## CrNb5WO4 (space group P4/mmm)
r²SCAN results
volume of the unit cell: 144.9 Å³
number of atoms in the cell: 11

## CoAuSn (space group I4/mmm)
PBEsol results
unit cell volume: 200.6 Å³
number of atoms in the cell: 12
volume per atom: 16.72 Å³

## GaAlTe3 (space group Cc)
HSE06 results
volume of the conventional unit cell: 643.4 Å³
number of formula units Z: 4

## SbBP2 (space group P-3m1)
r2SCAN+rVV10 results
unit cell volume: 145.6 Å³
number of atoms in the cell: 8

## olivine-type MgAl2S4
r²SCAN results
unit cell volume (28 atoms): 537.9 Å³
volume per atom: 19.21 Å³

## MgMn2B2 (space group I4/mmm)
TM results
volume of the conventional unit cell (Z = 2): 98.47 Å³
volume per atom: 9.847 Å³

## Ba2TaO3(BO3) (space group Cmc2_1)
r²SCAN results
cell volume V (40 atoms): 601.2 Å³

## PdSn (space group P6_3/mmc)
r²SCAN results
cell volume: 80.46 Å³
number of formula units Z: 2
volume per atom: 20.12 Å³

## Na6PBi (space group R-3m)
PW91 results
unit cell volume (hexagonal axes): 610.4 Å³
number of formula units Z: 3
volume per atom: 25.44 Å³

## ScHf5Zn6 (space group Immm)
r²SCAN results
volume of the unit cell (24 atoms): 425.5 Å³

## FePt12Ga3 (space group P4/mmm)
r²SCAN results
volume of the conventional unit cell: 237.8 Å³
number of formula units Z: 1
volume per atom: 14.86 Å³

## Ba3Hf2O7 (space group I4/mmm)
HSE06+D3 results
volume of the conventional unit cell (24 atoms): 369.1 Å³